r2SCAN+rVV10 gives SnBa2Sb2 [Cmc21, No. 36] (T/K = 600) a frequency below which heat is carried (50%) of 29 cm-1 and a frequency below which heat is carried (90%) of 72 cm-1.
r2SCAN+rVV10 gives AgYCaTe3 [Pnma, No. 62] (T/K = 300) a frequency below which heat is carried (50%) of 25 cm-1 and a frequency below which heat is carried (90%) of 94 cm-1.
r2SCAN meta-GGA gives α-P3N5 [C2/c] (at 300 K) a frequency below which heat is carried (50%) of 159 cm-1 and a frequency below which heat is carried (90%) of 420 cm-1.
r2SCAN meta-GGA predicts that AgCaP [Pnma, No. 62] (T/K = 300) has a frequency below which heat is carried (50%) of 43 cm-1 and a frequency below which heat is carried (90%) of 198 cm-1.
r2SCAN meta-GGA gives Co21Mn2B6 [Fm-3m, No. 225] (T/K = 300) a frequency below which heat is carried (50%) of 72 cm-1 and a frequency below which heat is carried (90%) of 160 cm-1.
r2SCAN+U+rVV10 gives TiBr2 [P-3m1] (at 300 K) a frequency below which heat is carried (50%) of 55 cm-1 and a frequency below which heat is carried (90%) of 92 cm-1.
r2SCAN meta-GGA gives ordered ZnSe0.5S0.5 [P-4m2, No. 115] (T/K = 300) a frequency below which heat is carried (50%) of 42 cm-1 and a frequency below which heat is carried (90%) of 87 cm-1.
r2SCAN meta-GGA gives InPdAgO4 [Imma, No. 74] (T/K = 300) a frequency below which heat is carried (50%) of 57 cm-1 and a frequency below which heat is carried (90%) of 293 cm-1.
r2SCAN meta-GGA predicts that AgMgGaF6 [P-31c] (at 300 K) has a frequency below which heat is carried (50%) of 49 cm-1 and a frequency below which heat is carried (90%) of 237 cm-1.
r2SCAN meta-GGA gives Ba3Ge6O9N4 [P3, No. 143] (T/K = 300) a frequency below which heat is carried (50%) of 38 cm-1 and a frequency below which heat is carried (90%) of 149 cm-1.
r2SCAN meta-GGA gives BeZn3S4 [I-42m, No. 121] (T/K = 600) a frequency below which heat is carried (50%) of 49 cm-1 and a frequency below which heat is carried (90%) of 95 cm-1.
r2SCAN meta-GGA gives ZnHfN2 [P3m1] (at 600 K) a frequency below which heat is carried (50%) of 72 cm-1 and a frequency below which heat is carried (90%) of 183 cm-1.
r2SCAN meta-GGA gives Na2CuAs [Cmcm] (at 300 K) a frequency below which heat is carried (50%) of 52 cm-1 and a frequency below which heat is carried (90%) of 136 cm-1.
r2SCAN meta-GGA predicts that Zr2S [Pnnm] (at 300 K) has a frequency below which heat is carried (50%) of 67 cm-1 and a frequency below which heat is carried (90%) of 130 cm-1.
r2SCAN+U gives PtMnSbO6 [C2/c, No. 15] (T/K = 300) a frequency below which heat is carried (50%) of 80 cm-1 and a frequency below which heat is carried (90%) of 205 cm-1.
r2SCAN meta-GGA predicts that Ga3Cs [I-4m2, No. 119] (T/K = 300) has a frequency below which heat is carried (50%) of 33 cm-1 and a frequency below which heat is carried (90%) of 80 cm-1.